## AuYCaTe<sub>3</sub> (space group Pnma, #62)
r2SCAN+rVV10 results
effective electron mass in the b direction: 0.29 mₑ
effective electron mass in the a direction: 0.77 mₑ
electron effective mass along the c axis: 1.1 mₑ